According to r²SCAN+U, MgV5O12 in P1 (remark: the magnetic order is undecided) has a largest atomic moment of 1.49 μB, a magnetisation of 0.14 T and a lead of parallel spins over the best other order of 1 meV per magnetic atom.

According to r2SCAN meta-GGA, Hf6PdCu in I4/mmm has a states at the Fermi level of 0.75 per eV per atom.

According to r²SCAN+U, CePuCl6 in P-6 has a site moments (Ce) of 0.99 μB and a site moments (Pu) of 4.79 μB.

According to r²SCAN+rVV10, Ba2CdP2 in Cmc21 has a hole mass (along a) of 0.29 m_e, a hole mass (along b) of 0.83 m_e and a hole mass (along c) of 1.3 m_e.